Ba2AuP [R-3m] by HSE06 hybrid DFT → unit cell volume (hexagonal axes) 450.3 Å³, number of atoms in the cell 12, volume per atom 37.53 Å³
cubic zinc iodate [Pa-3] by r2SCAN meta-GGA → unit cell volume 609.1 Å³, number of formula units Z 4
hexagonal LaMgZn [P-62m] by GGA-PBEsol → volume of the conventional unit cell (Z = 3) 217.9 Å³
orthorhombic Mg3ZnO4 [Cmmm] by PBE+D3(BJ) → unit cell volume 153.1 Å³, number of formula units Z 2
orthorhombic Fe2Co2PtNi [Amm2] by PET-OMat-S (machine-learned potential) → volume of the conventional unit cell 144.6 Å³, number of formula units Z 2, volume per atom 12.05 Å³
monoclinic Ni2GaSe3 [Cc] by r2SCAN meta-GGA → volume of the unit cell 499.9 Å³, number of formula units Z 4
orthorhombic Ta2W3Mo [Cmm2] by GGA-PBEsol → cell volume 194.5 Å³, number of formula units Z 2
monoclinic Pd8Zn2Sb [C2/m] by r2SCAN meta-GGA → cell volume V 332.9 Å³, number of formula units Z 2, volume per atom 15.13 Å³